Calculated properties

When tetragonal Mg$_5$Al$_2$Sn (space group I4/mcm) is calculated with r2SCAN meta-GGA, the convex hull distance ΔE$_{hull}$ is 124 meV/atom, the E$_{coh}$ per atom is 2.36 eV atom⁻¹, the DOS at the Fermi level is 0.45 per eV per atom, the unrenormalised electronic heat capacity coefficient is 8.40 mJ/(mol K²), the theoretical density is 2.78 g cm⁻³ and the ΔE$_f$ with SOC is 0.015 eV atom⁻¹. When rhombohedral Ca$_2$Pt$_3$Zn (space group R-3m) is calculated with r2SCAN meta-GGA, the convex hull distance ΔE$_{hull}$ is 0.0 meV/atom, the E$_{coh}$ per atom is 4.76 eV atom⁻¹, the DOS at the Fermi level is 0.29 per eV per atom, the unrenormalised electronic heat capacity coefficient is 4.14 mJ/(mol K²), the theoretical density is 11.02 g cm⁻³ and the ΔE$_f$ with SOC is -0.956 eV atom⁻¹. When tetragonal HfTa$_4$Nb$_5$ (space group P4/mmm) is calculated with r2SCAN meta-GGA, the convex hull distance ΔE$_{hull}$ is 37 meV/atom, the E$_{coh}$ per atom is 7.00 eV atom⁻¹, the DOS at the Fermi level is 1.41 per eV per atom, the unrenormalised electronic heat capacity coefficient is 33.3 mJ/(mol K²), the theoretical density is 12.32 g cm⁻³ and the ΔE$_f$ with SOC is 0.030 eV atom⁻¹. We ran r2SCAN meta-GGA on orthorhombic BaCuMg$_2$S$_4$ (space group Cmcm) and found that its convex hull distance ΔE$_{hull}$ is 103 meV/atom, its E$_{coh}$ per atom is 4.06 eV atom⁻¹, its DOS at the Fermi level is 0.52 per eV per atom, its unrenormalised electronic heat capacity coefficient is 9.76 mJ/(mol K²) and its theoretical density is 3.79 g cm⁻³. We ran r2SCAN meta-GGA on orthorhombic AgCuS$_2$ (space group Pmmm) and found that its convex hull distance ΔE$_{hull}$ is 66 meV/atom, its E$_{coh}$ per atom is 3.30 eV atom⁻¹, its DOS at the Fermi level is 0.41 per eV per atom, its unrenormalised electronic heat capacity coefficient is 3.88 mJ/(mol K²) and its theoretical density is 4.84 g cm⁻³. We ran r2SCAN meta-GGA on orthorhombic Hf$_2$Zn$_3$Ga$_3$ (space group Pmmm) and found that its convex hull distance ΔE$_{hull}$ is 0.0 meV/atom, its E$_{coh}$ per atom is 3.62 eV atom⁻¹, its DOS at the Fermi level is 0.24 per eV per atom, its unrenormalised electronic heat capacity coefficient is 4.48 mJ/(mol K²), its theoretical density is 9.86 g cm⁻³ and its ΔE$_f$ with SOC is -0.415 eV atom⁻¹. When monoclinic SrSnSi (space group C2/m) is calculated with r2SCAN meta-GGA, the convex hull distance ΔE$_{hull}$ is 56 meV/atom, the E$_{coh}$ per atom is 3.71 eV atom⁻¹, the DOS at the Fermi level is 0.14 per eV per atom, the unrenormalised electronic heat capacity coefficient is 0.99 mJ/(mol K²), the theoretical density is 4.49 g cm⁻³ and the ΔE$_f$ with SOC is -0.473 eV atom⁻¹. We ran r²SCAN+rVV10 on Y2SnTe (space group I41/amd) and found that its convex hull distance ΔE$_{hull}$ is 0.0 meV/atom, its E$_{coh}$ per atom is 4.96 eV atom⁻¹, its DOS at the Fermi level is 0.15 per eV per atom, its unrenormalised electronic heat capacity coefficient is 1.40 mJ/(mol K²), its theoretical density is 5.94 g cm⁻³ and its ΔE$_f$ with SOC is -1.298 eV atom⁻¹. We ran r2SCAN meta-GGA on trigonal Zr$_3$Mn$_8$In (space group P3m1) and found that its convex hull distance ΔE$_{hull}$ is 14 meV/atom, its E$_{coh}$ per atom is 3.92 eV atom⁻¹, its DOS at the Fermi level is 0.67 per eV per atom, its unrenormalised electronic heat capacity coefficient is 19.0 mJ/(mol K²) and its theoretical density is 6.94 g cm⁻³. When Ba2In4Ga3Sn (space group P-4m2) is calculated with r2SCAN meta-GGA, the convex hull distance ΔE$_{hull}$ is 29 meV/atom, the E$_{coh}$ per atom is 3.01 eV atom⁻¹, the DOS at the Fermi level is 0.23 per eV per atom, the unrenormalised electronic heat capacity coefficient is 5.5 mJ/(mol K²), the theoretical density is 6.40 g cm⁻³ and the ΔE$_f$ with SOC is -0.473 eV atom⁻¹. When B2 YCu is calculated with r2SCAN meta-GGA, the convex hull distance ΔE$_{hull}$ is 21 meV/atom, the E$_{coh}$ per atom is 4.23 eV atom⁻¹, the DOS at the Fermi level is 0.53 per eV per atom, the unrenormalised electronic heat capacity coefficient is 2.52 mJ/(mol K²) and the theoretical density is 6.10 g cm⁻³. When rhombohedral CaLa$_3$ (space group R-3m) is calculated with r2SCAN meta-GGA, the convex hull distance ΔE$_{hull}$ is 26 meV/atom, the E$_{coh}$ per atom is 3.44 eV atom⁻¹, the DOS at the Fermi level is 1.53 per eV per atom, the unrenormalised electronic heat capacity coefficient is 14.40 mJ/(mol K²) and the theoretical density is 4.83 g cm⁻³.